{"compound": "ScRh on Ge(111)", "method": "r2SCAN with HSE06 band edges", "remark": "this method failed its lab check", "electron barrier [eV]": 0.41, "hole barrier [eV]": 0.24}
{"compound": "Li2Ta4O11", "space_group": "R-3c", "method": "r2SCAN+rVV10", "density [g/cm³]": 7.48, "energy above competing phases [meV/atom]": 38, "cohesive energy [eV/atom]": 7.01}
{"compound": "HfV2O7", "space_group": "Pa-3", "method": "HSE06 hybrid DFT", "theoretical least direct gap [eV]": 4.18, "theoretical band gap with spin-orbit coupling [eV]": 4.14, "theoretical least direct gap with spin-orbit coupling [eV]": 4.17}
{"compound": "CrO2F2 (001)", "space_group": "P2_1/c", "system": "F-terminated, with O beneath", "method": "r2SCAN+rVV10", "surface energy [J/m²]": 0.16}
{"compound": "amorphous Si58N26O6H10 (2.644 g/cc)", "method": "r2SCAN+rVV10", "remark": "a learned potential made the glass", "Young's modulus [GPa]": 149.450, "mean coordination": 3.585, "mean bond length [Å]": 1.988, "formation energy [eV/atom]": -0.591, "pressure [GPa]": 3.061}
{"compound": "KCuSe", "space_group": "P6_3/mmc", "method": "r2SCAN meta-GGA", "mean Bader basin volume (K) [Å³]": 20.7, "mean Bader basin volume (Cu) [Å³]": 18.9, "mean Bader basin volume (Se) [Å³]": 32.7}
{"compound": "AgZn2AlSe4", "space_group": "I-42m", "system": "(110) surface, ending in Se over 2 Zn, from the bulk band edges", "method": "HSE06 hybrid DFT", "surface ionization energy [eV]": 6.40}
{"compound": "HfTiO4", "space_group": "P1", "method": "r2SCAN meta-GGA", "mean Bader charge (Hf) [e]": 2.74, "mean Bader charge (Ti) [e]": 2.37, "mean Bader charge (O) [e]": -1.28}